DFT results

formula & space group & case & method & remark & result & measured \\
\hline
chalcopyrite MgSiAs2 & I-42d & Al on Mg's site & r2SCAN with HSE06 band edges & further charges may be stable & (+1/0) donor level above the valence band 1.77 eV; (+1/0) donor level below the conduction band 0.04 eV & - \\
Mg2Rh3Ge & Cmmm & - & r²SCAN & - & average Bader charge of Mg 1.60 e; average Bader charge of Rh -1.18 e; average Bader charge of Ge 0.34 e & - \\
Zn$_{4}$STe$_{3}$ & R3m & neutral Zn on the Te site (site 3 of 3), 32-atom supercell, elemental reference states & PET-MAD-S 1.6 (machine-learned potential) & - & E$_{f}$ 3.53 eV & - \\
Ba2CeNpS6 & P21/c & - & r2SCAN+rVV10 & - & electron effective mass m$_{n}$* (density of states) 26 m₀; CB effective density of states at 300 K 3.4e+21 cm⁻³; splitting between the lowest CB and the next like-spin CB 0.00 eV; E$_{CBM}$(opposite spin) − E$_{CBM}$ 0.03 eV; hole effective mass 2.6 m₀; valence band DOS mass 1.7 m₀ & - \\
SrCaSi & Pnma & Li on Sr's site, in the growth that favours it most & r2SCAN with HSE06 band edges & - & E$_{form}$ at the VBM (q = 0) 1.33 eV; E$_{form}$ at the VBM (q = -1) 1.35 eV & - \\
NaInSb$_{2}$ & P$\bar{4}$2$_{1}$m & - & r2SCAN+rVV10 & - & net spin moment 0.00 μB/atom & - \\
(110) Sc$_{2}$RuNi surface & P4/mmm & slab thickness = 11.2 Å & HSE & - & D(E) averaged from about 0.2 eV below to about 0.2 eV above E$_{F}$ 0.548 states/eV per atom & - \\
paraelectric barium monoaluminate & - & +1.5% axial strain along [1$\bar{1}$00] at fixed cross-section & r2SCAN+rVV10 & - & energy relative to the unstrained structure 1.523 meV/atom; stress along the uniaxial loading direction (positive for tension) 2.190 GPa & - \\
YRuGa$_{3}$ & Pm$\bar{3}$m & neutral Ga vacancy, Ga-rich growth, Wyckoff site 1b at x = 0.5, y = 0.5, z = 0.5 & r²SCAN & - & E$_{f}$ 1.35 eV & - \\
Co$_{2}$Pt$_{8}$ZnCd & I4/mmm & at p = 10 GPa & GGA-PBEsol & - & minimum optical phonon frequency ω$_{min}$ at the Γ point (imaginary modes negative) 63.86 cm-1 & - \\
Ag$_{2}$HfS$_{2}$Se & C2/m & uniaxial strain ∥ [010]: +2% & GGA-PBEsol & - & hole effective mass (harmonic mean over directions) 0.597 m₀; energy relative to the unstrained structure 1.536 meV/atom; stress along the uniaxial loading direction (positive for tension) 1.174 GPa & - \\
PtSe2 & R-3m & - & r2SCAN + SOC & - & spin-orbit-induced spin splitting in the valence band 0.00 meV; valence-band spin-splitting strength α$_{v}$ 0.00 eV Å; spin splitting of the conduction band 0.00 meV; CB spin-splitting coefficient α 0.00 eV Å & - \\
EuAgSeF & P4/nmm & - & r²SCAN & - & d(log moment)/d(log volume) 0.00; inverse volume compressibility 61.2 GPa & - \\
SrGa4Sn4 & P42/nmc & - & r²SCAN & - & total DOS at the Fermi energy calculated with SOC 0.32 per eV per atom & - \\
TaW$_{5}$ & Cmmm & uniaxial strain ∥ [001]: -1.2% & EAM (force field) & - & minimum optical phonon frequency ω$_{min}$ at the Γ point (imaginary modes negative) 123.4 cm-1 & - \\
LaPtAgSn$_{2}$ & P4/nmm & - & r²SCAN & - & optical absorption per unit volume of a small spherical particle in water between 400 and 700 nm 18 μm²/μm³; optical absorption per unit volume of a small spherical particle in water between 700 and 1350 nm 8.0 μm²/μm³ & - \\
Co$_{5}$Ni$_{6}$Ir & Immm & - & r²SCAN & - & magnitude of m$_{s}$(Co) with SOC 2.03 μB; magnitude of m$_{s}$(Ni) with SOC 0.79 μB; magnitude of m$_{s}$(Ir) with SOC 0.77 μB; total spin magnetic moment with spin-orbit coupling 14.65 μB per formula unit & - \\
Fr$_{2}$CoF$_{5}$ & Pmmm & - & HSE & - & theoretical E$_{g}$^dir 4.11 eV; bandgap calculated with spin–orbit coupling (SOC) 4.05 eV & - \\
MgHg2S3 & Imm2 & interstitial H & r2SCAN+rVV10 with HSE06 band edges & - & (+1/0) donor level below the conduction band 0.01 eV & - \\
Pd$_{3}$AgSb$_{8}$ & R$\bar{3}$ & - & r²SCAN & - & ρλ figure of merit along the worst transport axis 26.9 ×10⁻¹⁶ Ω m² & - \\
chalcopyrite silver gallium telluride & - & uniaxial strain ∥ [110]: -0.75% & DD-RSH-CAM & - & theoretical band-gap energy 1.36 eV & unstrained AgGaTe2 (chalcopyrite, I-42d): band gap = 1.31 eV (300 K, direct) \\
amorphous In71Ga16Zn13 oxide & - & - & r2SCAN+rVV10 & a learned potential made the glass & harmonic vibrational heat capacity per unit mass at 100 K 0.175 J/(g K); harmonic vibrational heat capacity per unit mass at 150 K 0.254 J/(g K); harmonic vibrational heat capacity per unit mass at 200 K 0.313 J/(g K); harmonic vibrational heat capacity per unit mass at 250 K 0.357 J/(g K); harmonic vibrational heat capacity per unit mass at 300 K 0.387 J/(g K); harmonic vibrational heat capacity per unit mass at 400 K 0.425 J/(g K) & - \\
Ba$_{3}$CaMg & Cmcm & - & r²SCAN & - & formation energy per atom 0.04 eV/atom & - \\
(010) Cu$_{4}$ZnAl surface & C2/m & slab thickness = 3.5 Å & r²SCAN & - & average nearest-neighbor distance ⟨d$_{NN}$⟩ 2.469 angstrom; film thickness t from the outermost nuclear positions 1.834 angstrom; minimum interatomic distance 2.455 angstrom & - \\